Simulation summary

According to r²SCAN, monoclinic AgGa4Al3 (C2/m, No. 12) has a density of states at the Fermi energy of 0.33 per eV per atom.
According to r²SCAN, monoclinic Pt2Ge3 (P21/m, No. 11) has a density of states at the Fermi energy of 0.33 per eV per atom.
At the r²SCAN level, monoclinic Ca2PtAlO6 (P21/c, No. 14) shows a density of states at the Fermi energy of 0.43 per eV per atom.
At the r²SCAN level, orthorhombic Ca2LaAg3 (Cmmm, No. 65) shows a density of states at the Fermi energy of 0.67 per eV per atom.
According to r²SCAN, cubic ZnAl3 (Pm-3m, No. 221) has a density of states at the Fermi energy of 0.35 per eV per atom.
At the r²SCAN level, hexagonal Lu5In3 (P63/mcm, No. 193) shows a density of states at the Fermi energy of 1.02 per eV per atom.